formula; symmetry; case; theory; result
CaPdSn; Pnma, no. 62; neutral palladium vacancy, at the Pd-rich extreme; DFT (r2SCAN); "unrelaxed defect formation energy 1.84 eV; Δμ_tot 0.0 Bohr magnetons"
S6SrY5; C2/m, no. 12; -; DFT (r2SCAN); "imaginary part of the interband dielectric function at 0.5 eV 54; imaginary part of the interband dielectric function at 0.75 eV 11; imaginary part of the interband dielectric function at 1 eV 4.2; imaginary part of the interband dielectric function at 1.25 eV 2.2; imaginary part of the interband dielectric function at 1.5 eV 1.5; imaginary part of the interband dielectric function at 2 eV 1.1"